First-principles data

Crystal, Space group, System, Functional, Result
Na3NdTm2Te6, C2/m, -, r2SCAN+rVV10, effective electron mass in the a direction 0.40 m₀; electron effective mass along the b axis 0.40 m₀; electron effective mass perpendicular to the ab plane 0.63 m₀
TiVF6, R-3, evaluated at temperature T = 600 K, r2SCAN+U, κL 3.2 W m⁻¹ K⁻¹; isotopically pure lattice thermal conductivity 3.2 W m⁻¹ K⁻¹; κ_lat (grain size 100 nm) 3.0 W m⁻¹ K⁻¹; thermal diffusivity α (lattice only) 1.1 mm²/s; volumetric heat capacity at constant volume 2.84 MJ/(m³ K); Cv-weighted anharmonic phonon linewidth as % of frequency 5.2
MgNi3Rh3P4, P-6m2, -, r2SCAN meta-GGA, interband ε2 at 0.5 eV 40; interband ε2 at 0.75 eV 40; interband ε2 at 1 eV 38; interband ε2 at 1.25 eV 31; interband ε2 at 1.5 eV 25; interband ε2 at 2 eV 17
HgCd3Sb4AsP3, P2_1, -, HSE06 hybrid DFT, net spin moment 0.00 μB per atom
Eu2PI, R-3m, -, r2SCAN+rVV10, ΔEf -1.68 eV atom⁻¹
Li2HfI6, R-3, -, r2SCAN meta-GGA, r2SCAN-calculated gap in the absence of spin-orbit effects 2.44 eV
alpha-Cr5Al8, -, -, r2SCAN meta-GGA, net spin moment 0.14 μB per atom
AcInTeSe, I-4m2, -, optB86b-vdW, ΔEf -1.15 eV atom⁻¹